{"compound": "tetragonal Al₃Au₄", "space_group": "I4/mmm", "method": "r2SCAN meta-GGA", "elastic constant (C11) [GPa]": 141, "elastic constant (C12) [GPa]": 117, "elastic constant (C13) [GPa]": 104, "elastic constant (C33) [GPa]": 259, "elastic constant (C44) [GPa]": 42.5, "elastic constant (C66) [GPa]": 51.7}
{"compound": "LaCr4Al8", "space_group": "I4/mmm", "system": "(110) surface, ending in 2 Al over 2 Al and 2 Cr and, on the other side, ending in LaCr2 over 2 Al", "method": "r2SCAN meta-GGA", "mean surface energy [J/m²]": 1.62, "mean tensile surface stress averaged over directions [N/m]": 0.9}